First-principles data

| Crystal | Symmetry | System | Method | Remark | Result |
|---|---|---|---|---|---|
| Cs2K2RuO4 | C2/m | - | DFT (r2SCAN) | - | energy above the hull (EAH) 7 meV atom⁻¹; cohesive energy Ec 3.68 eV/atom; crystallographic density Dx 4.36 g cm⁻³ |
| Hf2In2C | R-3m | +1.5% biaxial strain in the (0001) plane | DFT (PBEsol) | - | mean atomic volume 19.5 Å³ per atom |
| Sc4TiTaMo4C10 | R3m | - | r2SCAN with the coupling to phonons | - | Sommerfeld constant γ from r2SCAN 58.02 mJ/(mol K²) |
| Rb3Sr2PtO6 | C2/m | - | DFT (r2SCAN) | - | electron m* (∥ b) 13 m_e; conduction-band effective mass at 6° from the a axis 23 m_e |
| Rh2Se2BrCl | Cm | - | r2SCAN+rVV10 shifted to the HSE06 gap | - | long-wavelength index of refraction 3.03; ion-clamped dielectric constant 9.18; optical constant n at 589 nm 3.77; optical birefringence (λ → ∞) 0.450; birefringence Δn at 589 nm 0.483; direct absorption onset at α = 1 μm⁻¹ 2.03 eV |
| Pd5IrSe12 | C2/m | - | r2SCAN+rVV10 | - | Fermi-level density of states 0.22 per eV per atom |
| Tl2Cu2I5 | C2/m | - | r2SCAN+rVV10 | - | density of states at the Fermi level with spin-orbit coupling 0.58 per eV per atom |
| KFeO3 | R3 | - | DFT (PBEsol) | - | orientationally averaged effective hole mass (harmonic average) 6.729 m_e; shear modulus (VRH average) 38.58 GPa; VRH Young's modulus 99.26 GPa; largest on-site spin moment 2.054 μ_B; polycrystalline Poisson's ratio ν (Hill average) 0.286 |
| elemental bismuth | I4_1/a | - | r2SCAN+rVV10 | - | E_form 0.09 eV/atom |
| monoclinic barium bismuth oxide | C2/m | neutral Bi vacancy, Bi-rich | DFT (r2SCAN) | - | formation enthalpy 3.76 eV |
| MgTi2Pd3 | P4/mmm | - | DFT (PBEsol) | - | resistivity–mean free path product in the basal plane 9.130 10⁻¹⁶ Ω m²; c-axis resistivity–mean free path product 8.562 10⁻¹⁶ Ω m²; polycrystalline Poisson's ratio ν (Hill average) 0.328; longitudinal wave velocity of the polycrystalline aggregate 5.181 km/s; aggregate shear-wave velocity VS 2.619 km/s; Debye characteristic temperature from elastic data 353.0 K |
| Sr5(BO3)3Br | C222_1 | - | DFT (r2SCAN) | signs depend on the cell's orientation | r41 (ionic) 0.01 pm/V; r63 (ionic) 0.10 pm/V; r52 (ionic) 0.19 pm/V |
| HfZr2IrAu2Al3 | Amm2 | - | DFT (r2SCAN) | - | Fermi-level density of states 0.44 per eV per atom |
| Hg3AsI3 | Pm | - | r2SCAN+rVV10 | - | mean atomic volume 34.9 Å³ per atom |
| LiPbScO4 | Imma | - | DFT (r2SCAN) | - | n(O 2p) per atom summed over filled states 5.0; mean energy of the filled oxygen 2p states measured from the valence band edge -1.53 eV |
| orthorhombic ThSe2(001) grown on tetragonal KInTe2(100) | - | - | r2SCAN+rVV10 with HSE06 band edges | - | VBO (ThSe2 relative to KInTe2) 0.27 eV; CBO (ThSe2 relative to KInTe2) -0.29 eV |